| compound | symmetry | case | functional | distance from bromine to the furthest atom in its first coordination sphere [Å] | ε$_⊥$ (normal to the (001) plane) [%] |
|---|---|---|---|---|---|
| Ag$_2$SnPbBr$_6$ | Cm | -1% equibiaxial strain in (001) | r2SCAN | 3.326 | 1.105 |